Simulation summary

Compound, Symmetry, System, Method, Remark, Result
Rb₂Ag₂GeSe₄, Fddd, -, r²SCAN+rVV10 shifted to the HSE06 gap, -, refractive index at 589 nm (along a) 2.54; refractive index at 589 nm (along b) 2.50; refractive index at 589 nm (along c) 2.67
Sn₄Si₃C, P3m1, "biaxial ε∥ = +0.75%, (0001) plane", GFN1-xTB (tight binding), -, "energy relative to the unstrained cell 0.552 meV/atom; mean in-plane stress, positive in tension 0.602 GPa"
Cu5Al, C2/m, -, r²SCAN, -, mean Bader charge (Cu) -0.33 e; mean Bader charge (Al) 1.64 e
Y₃Te₂Se₂, C2/m, -, r²SCAN+rVV10, -, absorption of a small sphere in water (400 to 700 nm) 6.2 μm²/μm³; absorption of a small sphere in water (700 to 1350 nm) 14 μm²/μm³
RbAuS₃, C2/c, -, "derived from AMSET without the carriers' screening of phonons (r²SCAN's bands fitted to HSE06's, with spin-orbit coupling), and from the phonons' Boltzmann equation (r²SCAN+rVV10)", -, peak figure of merit with holes at 600 K for the lattice scaled from 300 K 0.51
Ta₆Nb₂PS, P4mm, -, r²SCAN, -, net magnetic moment 0.00 μB per atom
Ag₃Sb, Pmmn, -, HSE, without LO-TO splitting, highest zone-center phonon frequency 133 cm⁻¹
CaNiAs2, P4/nmm, -, r²SCAN, -, absorption of a small sphere in water (400 to 700 nm) 26 μm²/μm³; absorption of a small sphere in water (700 to 1350 nm) 4.2 μm²/μm³
NaTiBr₄, P2/m, -, r²SCAN+U+rVV10, -, hole mass (along b) 1.6 m_e
TlUSeS₂, Pmmn, -, r²SCAN+rVV10 shifted to the HSE06 gap, -, refractive index at long wavelengths 3.85; electronic permittivity 14.8; refractive index at 589 nm 3.60; birefringence at long wavelengths 0.574; birefringence at 589 nm 0.488; onset of direct absorption at 1 per μm 0.53 eV
Cr₂TiSe₄, Cm, -, r²SCAN, -, elastic constant (C44) 38.4 GPa; elastic constant (C55) 40.4 GPa; elastic constant (C66) 28.5 GPa; elastic constant (C15) -6.4 GPa; elastic constant (C25) 1.4 GPa; elastic constant (C35) 1.8 GPa
(011) Ta₃W surface, Immm, Ta termination above Ta and W, r²SCAN, -, work function 3.86 eV
Sr2Ca2SbBiO, I4mm, +1% uniaxial strain along [001], r²SCAN, doubtful, static dielectric constant 19.5
V4WRu, Cmmm, -, r²SCAN, -, resistivity times mean free path along worst axis 11.6 ×10⁻¹⁶ Ω m²
Ni₃RhSe₆, R3, -, HSE, -, sizes of the largest moments within atomic spheres (Ni) 1.24 μB
Sr₂LaTe₃, P3̄m1, -, r²SCAN+rVV10, "metallic, and in good metals electrons carry most of the heat", bulk over shear modulus 1.72; longitudinal sound speed 3.78 km/s; transverse sound speed 2.16 km/s; mean sound speed 2.40 km/s; Debye temperature 217 K; minimum lattice thermal conductivity 0.42 W/(m K)
AlN, -, B dopant on an Al site, PBE0, -, transition level above valence band (+1/0) 0.92 eV
Ba₃Zn₃Al, Cmcm, -, r²SCAN, -, absorption of a small sphere in water (400 to 700 nm) 26 μm²/μm³; absorption of a small sphere in water (700 to 1350 nm) 5.4 μm²/μm³
BaPd2GeSb, P4/nmm, -, r²SCAN, -, permittivity at 633 nm (ε1) -7.5; permittivity at 633 nm (ε2) 8.7
CsRbLi₄As₂, Pmm2, "Zn dopant on a Li site (site 1 of 2), 1-in-16 replacement", GGA-PBEsol, -, calculated widest gap near the Fermi level 0.520 eV; calculated gap between filled and empty levels 0.000 eV
Ca₂BN₂H, Pnma, holes in the valence band, r²SCAN + spin-orbit coupling, -, Seebeck coefficient at 900 K (doping 1e+18 per cm³) 750 μV/K; Seebeck coefficient at 900 K (doping 1e+19 per cm³) 552 μV/K; Seebeck coefficient at 900 K (doping 1e+20 per cm³) 356 μV/K; Seebeck coefficient at 900 K (doping 1e+21 per cm³) 176 μV/K
Y2SnTe4, Cm, -, PET-OMat-S (machine-learned potential), -, lowest optical phonon at the zone centre (negative if imaginary) 43.58 cm⁻¹
BaAc₂I₈, C2/m, -, r²SCAN+rVV10, -, mean Bader basin volume (Ba) 29.6 Å³; mean Bader basin volume (Ac) 26.7 Å³; mean Bader basin volume (I) 49.5 Å³
Na₂Li₂NiTeO₆, C2, -, r²SCAN+U, -, distance to the next valence band of its spin 0.07 eV